DFT results

formula & symmetry & method & remark & result & lab value \\
\hline
Na3MgIr2O6 & C2/m & hybrid DFT (HSE06) & - & computed E_g (direct) 1.58 eV & - \\
triclinic Th(HSO4)2(SO4) & P-1, No. 2 & hybrid DFT (HSE06) & - & computed E_g (direct) 6.91 eV; computed electronic band gap E_g with SOC included 6.83 eV; computed smallest same-k valence-to-conduction gap with SOC 6.86 eV & - \\
tetragonal NaCuMgSnS4 & I-4, No. 82 & HSE06+D3 & - & computed E_g (direct) 2.17 eV; computed electronic band gap E_g with SOC included 2.16 eV; density 3.34 g/cc; formation energy with respect to competing phases 93 meV/atom & - \\
orthorhombic La2(CN2)NBr & Cmmm, No. 65 & hybrid DFT (HSE06) & - & computed E_g (direct) 3.31 eV; computed electronic band gap E_g with SOC included 2.62 eV & - \\
Cd2AuPuO6 & C2/m & hybrid DFT (HSE06) & - & computed E_g (direct) 3.07 eV & - \\
rhombohedral Cs2KPu3O12 & R-3m, No. 166 & DFT (r2SCAN) & - & computed E_g (direct) 1.22 eV; computed electronic band gap E_g with SOC included 0.87 eV & - \\
monoclinic Sr3CoRhO6 & C2/c, No. 15 & hybrid DFT (HSE06) & - & computed E_g (direct) 1.77 eV & - \\
K2MnF6 & P63mc & hybrid DFT (HSE06) & - & computed E_g (direct) 5.73 eV & - \\
monoclinic HgCdTe2 & Cm, No. 8 & hybrid DFT (HSE06) & - & computed E_g (direct) 0.73 eV; computed electronic band gap E_g with SOC included 0.43 eV; computed smallest same-k valence-to-conduction gap with SOC 0.43 eV & - \\
monoclinic Ti(NO3)4 & P21/c, No. 14 & hybrid DFT (HSE06) & - & computed E_g (direct) 4.72 eV; computed electronic band gap E_g with SOC included 4.69 eV & - \\
LiScSiO4 & Pnma & hybrid DFT (HSE06) & - & computed E_g (direct) 6.65 eV; computed electronic band gap E_g with SOC included 6.65 eV & - \\
monoclinic C8H13NO2 & P21, No. 4 & hybrid DFT (HSE06) & - & computed E_g (direct) 5.27 eV; computed electronic band gap E_g with SOC included 5.15 eV & - \\
hexagonal Na3Sr3GaP4 & P63mc, No. 186 & hybrid DFT (HSE06) & - & computed E_g (direct) 1.41 eV & - \\
Ba3ZnO4 & Pnma & hybrid DFT (HSE06) & - & computed E_g (direct) 3.79 eV & - \\
Ag2RuF6 & P4/mnc & hybrid DFT (HSE06) & - & computed E_g (direct) 2.53 eV & - \\
trigonal RbK2TbV2O8 & P-3m1, No. 164 & hybrid DFT (HSE06) & 4f levels left out & computed E_g (direct) 5.10 eV; computed electronic band gap E_g with SOC included 4.95 eV & - \\
CdHfBr6 & P-31c & hybrid DFT (HSE06) & - & computed E_g (direct) 4.02 eV; computed electronic band gap E_g with SOC included 3.86 eV; computed smallest same-k valence-to-conduction gap with SOC 3.86 eV & - \\
zinc-blende MgS & - & HSEsol & - & computed E_g (direct) 4.45 eV; density 2.09 g/cc; formation energy with respect to competing phases 64 meV/atom & MgS (cubic, Fm-3m): density 2.68 g/cm³ (theoretical density) \\
monoclinic PtH2Cl6 & C2/c, No. 15 & hybrid DFT (HSE06) & - & computed E_g (direct) 2.91 eV; computed electronic band gap E_g with SOC included 2.88 eV; computed smallest same-k valence-to-conduction gap with SOC 2.91 eV & - \\
Ba2PuTaO6 & Fm-3m & DFT (r2SCAN) & - & computed E_g (direct) 0.84 eV; computed electronic band gap E_g with SOC included 0.29 eV & - \\
CuFeCr4Se8 & F-43m & DFT (r2SCAN) & - & computed E_g (direct) 0.64 eV & - \\
β-BiFeO3 & - & hybrid DFT (HSE06) & - & computed E_g (direct) 3.01 eV & - \\
rhombohedral LuScO3 & R3c, No. 161 & DFT (r2SCAN) & - & computed E_g (direct) 5.02 eV & - \\
rhombohedral Tl(NO3)3·3H2O & R-3, No. 148 & hybrid DFT (HSE06) & - & computed E_g (direct) 4.16 eV; computed electronic band gap E_g with SOC included 4.17 eV; computed smallest same-k valence-to-conduction gap with SOC 4.17 eV & - \\